Hf3SiO8 [Immm] was studied in SevenNet-0 (machine-learned potential), where its volume of the conventional unit cell (24 atoms) equals 276.2 Å³.
Within GGA-PBEsol, TiTe4 [P4/mcc] is found to have a volume of the conventional unit cell of 276.9 Å³ and a number of formula units Z of 2.
CaF2-type PtGa2 was studied in r²SCAN, where its volume of the conventional unit cell equals 209.1 Å³ and its number of formula units Z equals 4.
Rh3P3ICl5 [P31m] was studied in MACE-MPA-0+D3(BJ) (machine-learned potential), where its cell volume V equals 260.6 Å³ and its number of atoms in the cell equals 12.
Within rev-vdW-DF2, MgGeF4 [Pmn21] is found to have a unit cell volume of 142.2 Å³, a number of formula units Z of 2 and a volume per atom of 11.85 Å³.
Tl2TeI6 [P21/c] was studied in PBE0, where its unit cell volume equals 785.5 Å³ and its number of atoms in the cell equals 18.
CrB-type SrSi [Cmcm] was studied in HSE, where its unit-cell volume equals 220.5 Å³ and its number of atoms in the cell equals 8.
Within r²SCAN, Ti2Si [I4/mcm] is found to have a volume of the unit cell of 185.0 Å³ and a number of atoms in the cell of 12.
TiPt3S3Se5 [P3m1] was studied in rVV10, where its unit cell volume (12 atoms) equals 254.6 Å³.
NaTiFeBiO6 [R3] was studied in r²SCAN, where its unit cell volume (hexagonal axes, 30 atoms) equals 342.1 Å³ and its volume per atom equals 11.40 Å³.
Within DFT-LDA, HfW2O8 [P-3m1] (remark: doubtful: it relaxed to a cell whose proportions differ from the given one's by over 8%) is found to have a cell volume of 168.2 Å³ and a number of formula units Z of 1.
Within HISS, LaRuRh [Imma] is found to have a unit cell volume (12 atoms) of 223.8 Å³ and a volume per atom of 18.65 Å³.
Within r²SCAN, LaTa2Ru3 [P4/mmm] is found to have a conventional cell volume of 107.6 Å³ and a number of formula units Z of 1.
PdAgAu [Imm2] was studied in r²SCAN, where its volume of the unit cell (Z = 2) equals 98.82 Å³.
Within r²SCAN, Sr8Ca8Y7BeRu8O48 [P1] is found to have a conventional cell volume of 1048 Å³ and a number of atoms in the cell of 80.
ZrMnAl [Imma] was studied in r²SCAN, where its volume of the unit cell (12 atoms) equals 208.7 Å³.
Sr4Pd3PtAs4 [C2] was studied in r²SCAN, where its cell volume V equals 560.2 Å³ and its number of atoms in the cell equals 24.
SrAg2PbS4 [I-42m] was studied in PET-MAD-S 1.6 (machine-learned potential), where its unit-cell volume equals 380.1 Å³ and its number of atoms in the cell equals 16.
Within LAK, GaSb is found to have a volume of the unit cell (Z = 4) of 245.4 Å³.
Within r²SCAN, ScMnCo [P4122] is found to have a volume of the unit cell (12 atoms) of 180.7 Å³ and a volume per atom of 15.06 Å³.
Within r²SCAN, LaPd2Al [R-3m] is found to have a cell volume (hexagonal axes) of 250.7 Å³, a number of formula units Z of 3 and a volume per atom of 20.89 Å³.
Pb4SnS4Se [R3m] was studied in SevenNet-l3i5 (machine-learned potential), where its conventional cell volume (hexagonal axes, Z = 3) equals 817.5 Å³.
Within PET-OMat-S (machine-learned potential), LaRhSiN [P4/nmm] is found to have a unit cell volume of 132.8 Å³, a number of atoms in the cell of 8 and a volume per atom of 16.60 Å³.
Within HSE, CaPdO3 [P6322] is found to have a volume of the conventional unit cell of 135.7 Å³, a number of atoms in the cell of 10 and a volume per atom of 13.57 Å³.